DFT results

When CaB2O4 (space group Cccm, orthorhombic) is calculated with HSE06, the cell volume (28 atoms) is 270.6 Å³.

We ran r2SCAN on AlCuGe2P4 (space group Pc, monoclinic) and found that its cell volume is 311.0 Å³ and its number of atoms in the cell is 16.

We ran PBEsol on Y2CH2 (space group P-3m1, trigonal) and found that its cell volume (Z = 1) is 67.34 Å³.

We ran r2SCAN on ReScSi (space group P-62m, hexagonal) and found that its cell volume (Z = 3) is 142.1 Å³.

When TiCaF6 (space group Fm-3m, cubic) is calculated with HSEsol, the cell volume (32 atoms) is 548.2 Å³.

When VIr3 (space group Pm-3m) is calculated with MS2, the cell volume (Z = 1) is 54.48 Å³.

When stannite Cu2CdSiTe4 (space group I-42m) is calculated with r2SCAN+rVV10, the cell volume (16 atoms) is 441.0 Å³.

We ran r2SCAN+rVV10 on MnNiO3 (space group R3c, rhombohedral) and found that its cell volume (hexagonal axes, Z = 6) is 274.8 Å³.